We ran DFT (r2SCAN) on Mg2Pt3Au3 [Pmmm] and found that its states at the Fermi level is 0.26 per eV per atom.
When Ba2RhGa7 [P-4m2] is calculated with DFT (r2SCAN), the density is 6.60 g/cm³.
We ran PBEsol+DMFT on Fe substituting for Pt (next to 3 Hf, 1 In and 8 Pt) in HfPt4In [P21/m] (1 in 16) and found that its largest lasting moment of a d shell in the paramagnet is 2.585 μB and its largest instantaneous moment of a d shell is 2.748 μB.
We ran DFT (r2SCAN) on VMo5 [Cmmm] and found that its field gradient Vzz (V) is -0.19 ×10²¹ V/m², its field gradient's asymmetry (V) is 0.19, its quadrupole coupling size (V) is 0.239 MHz and its highest NQR line (V) is 0.051 MHz.
When Ag8InGa2 [C2/m] is calculated with DFT (r2SCAN), the plasma frequency is 6.88 eV, the rms Fermi velocity is 10.6 ×10⁵ m/s, the resistivity times mean free path is 11.6 ×10⁻¹⁶ Ω m², the lowest plasma frequency is 6.60 eV, the highest plasma frequency is 7.17 eV and the resistivity times mean free path along best axis is 11.2 ×10⁻¹⁶ Ω m².
When AgTiSnS4 [Imma] is calculated with DFT (r2SCAN), the sizes of spin moments (with spin-orbit coupling, Ti) is 0.26 μB.
We ran DFT (r2SCAN) on Ba2AlTeO6 [R-3m] and found that its gap slope with pressure is -33.5 meV/GPa, its calculated gap slope with log volume is 4.06 eV, its calculated least direct gap slope with log volume is 3.40 eV and its hydrostatic bulk modulus is 121 GPa.
We ran r2SCAN+rVV10 on TiC(001) with a TiN(001) overlayer and found that its work of separation is 1.41 J/m², its work of adhesion (at most twice the metal's surface energy) is 1.41 J/m², its contact angle is 102 degrees and its spacing is 2.37 Å.
We ran r2SCAN with HSE06 band edges on a substitutional silicon impurity at the gallium site (SiGa) in zincblende GaP (at the allowed chemical potentials that minimize its formation energy) and found that its formation energy with Fermi level in mid gap is 0.31 eV.
We ran DFT (r2SCAN) on TiNbP [Pnma] and found that its elastic constant (C44) is 112 GPa, its elastic constant (C55) is 81.4 GPa and its elastic constant (C66) is 126 GPa.
When electrons trapped by the film itself in glassy Nb0.2857O0.7143 (averaged over sites) is calculated with hybrid DFT (HSE06) (remark: this method missed its lab check; a learned potential made the glass), the vertical level above valence band (charge -1 to 0) is 3.05 eV, the vertical level below conduction band (charge -1 to 0) is 1.26 eV, the vertical level above valence band (charge -2 to -1) is 2.85 eV and the vertical level below conduction band (charge -2 to -1) is 1.46 eV.
We ran r2SCAN with HSE06 band edges on P on Ga's site in Ga8As7P [F-43m] (site 16e at 0.13 0.13 0.13) (remark: further charges may be stable) and found that its unpaired electrons (charge +2) is 0.00, its unpaired electrons (charge +1) is 1 and its unpaired electrons (charge 0) is 0.00.
We ran DFT-LDA on TaV3Ge2C2 [P3m1] and found that its density of states within about 0.2 eV of the Fermi level is 0.545 states/eV per atom.
We ran hybrid DFT (HSE06) on holes in NdZnSbO [P4/nmm] and found that its Seebeck coefficient at 300 K (doping 1e+18 per cm³) is 595 μV/K, its Seebeck coefficient at 300 K (doping 1e+19 per cm³) is 397 μV/K, its Seebeck coefficient at 300 K (doping 1e+20 per cm³) is 204 μV/K and its Seebeck coefficient at 300 K (doping 1e+21 per cm³) is 51 μV/K.
When Sc3Te2Se [C2/m] is calculated with DFT (r2SCAN), the states at Fermi level with spin-orbit coupling is 0.40 per eV per atom.
We ran DFT (r2SCAN) on Ag2Al2Se3Te [C2] (-3% biaxial strain in (001), no Poisson relaxation) and found that its mean electronic relative permittivity is 6.600 and its long-wavelength refractive index (mean over directions) is 2.569.
We ran DFT (r2SCAN) on AgPdInO4 [Imma] (temperature: 600 K) and found that its lattice thermal conductivity within one 100 nm grain (a) is 2.5 W/(m K), its lattice thermal conductivity within one 100 nm grain (b) is 1.8 W/(m K) and its lattice thermal conductivity within one 100 nm grain (c) is 1.4 W/(m K).
We ran r2SCAN+U on Sr2FeTiO6 [P4/mmm] and found that its field gradient Vzz (Sr) is -0.12 ×10²¹ V/m², its field gradient's asymmetry (Sr) is 0.00, its quadrupole coupling size (Sr) is 0.900 MHz, its highest NQR line (Sr) is 0.150 MHz, its field gradient Vzz (Fe) is -3.01 ×10²¹ V/m² and its field gradient's asymmetry (Fe) is 0.00.
When CsZnPO4 [Pnma] is calculated with hybrid DFT (HSE06), the calculated band gap is 6.0 eV.
We ran DFT (r2SCAN) on Ni2Cu3In [P6/mmm] and found that its states at the Fermi level is 0.47 per eV per atom.
We ran DFT (r2SCAN) on YSnSe3 [Imm2] and found that its magnetic moment is 0.0 μB/atom.
When a silver vacancy defect (VAg) in delafossite AgInO2 [R-3m] (Δμ from equilibrium with the host's decomposition products) is calculated with r2SCAN with HSE06 band edges, the formation energy with Fermi level in mid gap is 1.73 eV.
When Li2Hg2IrO6 [C2/m] is calculated with DFT (r2SCAN), the field gradient Vzz (Li) is 0.081 ×10²¹ V/m², the field gradient's asymmetry (Li) is 0.86, the quadrupole coupling size (Li) is 0.078 MHz and the highest NQR line (Li) is 0.044 MHz.
When GeSi5C5Sn [P3m1] is calculated with DFT (PBEsol) (remark: without LO-TO splitting), the highest zone-center phonon is 867 cm-1.